With r2SCAN, we obtain for Tl7Sb6S13 [R-3] a net moment of 0.0 μB per atom. Calculations on MoNi5Al6 [P4/mmm] with r2SCAN yield an energy of formation of -0.6 eV per atom. Calculations on gallium phosphide (at 2 GPa) with GW (G₀W₀@PBE) yield a computed band gap of 2.1 eV. In experiments on GaP (F-43m), the band gap is 2.25 eV (p-type). Calculations on α-uranium disilicide with r2SCAN yield a computed band gap of 0.0 eV. Calculations on SbTeCl [Pnma] with r2SCAN yield an electronic permittivity of 9.02. Calculations on InScN2 [P3m1] (-1% biaxial strain in the (0001) plane) with PBEsol yield a strain normal to the (0001) plane of 1.268 %. Calculations on PtCa3N [Pm-3m] with r²SCAN+rVV10 yield a density of 5.22 g/cm³, an energy above competing phases of 64 meV/atom, a cohesive energy of 4.38 eV/atom and a states at Fermi level of 0.48 per eV per atom. Calculations on GaBP2 [P3m1] (at 6 GPa) with r²SCAN+rVV10 yield a computed band gap of 0.4 eV. With r²SCAN, from the optical spectrum, we obtain for CdLi2Sb [Fm-3m] a plasma energy of the free electrons of 6.34 eV. Calculations on Ni3PtTi4Si4 [Pm] (-2.4% biaxial strain in the (001) plane) with PBEsol yield an energy relative to the unstrained cell of 17.82 meV/atom and a mean in-plane stress, positive in tension of -9.283 GPa. Calculations on Cu2ScNaP2 [P-3m1] with r2SCAN yield a net moment of 0.0 μB per atom. With PBEsol, we obtain for CsCl-type CuSc an elastic Debye temperature of 369.7 K.